revPBE predicts that rocksalt ZrO has a unit cell volume (Z = 4) of 98.57 Å³.
GFN1-xTB (tight binding) predicts that wurtzite InP [P63mc] has a unit cell volume (Z = 2) of 106.8 Å³.
PET-OMAD-S (machine-learned potential) predicts that In7Sb5As2 [R3m, #160] has a cell volume V (hexagonal axes) of 1375 Å³, a number of atoms in the cell of 42 and a volume per atom of 32.74 Å³.
r2SCAN gives TaMo5HTe6Se2 [P3_1, #144] a unit-cell volume (45 atoms) of 1091 Å³.
r2SCAN predicts that FePS [Pmn2_1, #31] has a unit cell volume of 80.76 Å³, a number of formula units Z of 2 and a volume per atom of 13.46 Å³.
AM05 gives GaAlO3 [R3c, #161] a unit-cell volume (hexagonal axes, 30 atoms) of 275.9 Å³.
PET-OMat-S (machine-learned potential) predicts that NbMoCr2N2 [P4mm, #99] has a unit-cell volume of 65.96 Å³ and a number of formula units Z of 1.
r2SCAN+U gives AuHfTiO5 [Cmm2, #35] a conventional cell volume (64 atoms) of 821.1 Å³.